First-principles data

Calculations on hexagonal Hf2VB6 (#191) with r2SCAN yield a density of states at the Fermi level of 0.21 per eV per atom.